Fe9O10 (P-1), gap: HSE06, wavelength: 589, thickness: 500; r2SCAN+U with independent particles and HSE06's gap, where absorption reaches 1 per μm (remark: by direct transitions alone, 0.11 eV above the indirect gap); photon energy at which absorption reaches 1 per μm 1.80 eV
InAlN2 (Pmc21); r2SCAN+rVV10 with independent particles and HSE06's gap, where absorption reaches 1 per μm; photon energy at which absorption reaches 1 per μm 2.61 eV
β-zinc molybdenum oxide, gap: own, wavelength: 589, thickness: 500; r2SCAN with independent particles and r2SCANh's gap, where absorption reaches 1 per μm (remark: by direct transitions alone, 0.10 eV above the indirect gap); photon energy at which absorption reaches 1 per μm 3.51 eV
HfMg2Se4 (Cmmm), gap: HSE06, wavelength: 589, thickness: 500; r2SCAN+rVV10 with independent particles and HSE06's gap, where absorption reaches 1 per μm; photon energy at which absorption reaches 1 per μm 1.85 eV
ordered Ga0.75Al0.25N (Pmn21), gap: G0W0, wavelength: 589, thickness: 500; r2SCAN with independent particles and G0W0's gap, where absorption reaches 1 per μm; photon energy at which absorption reaches 1 per μm 4.20 eV
Nb2V4O9 (P-3c1), gap: HSE06, wavelength: 589, thickness: 30; r2SCAN+U with independent particles and HSE06's gap, where absorption reaches 1 per μm (remark: by direct transitions alone, 0.05 eV above the indirect gap); photon energy at which absorption reaches 1 per μm 1.41 eV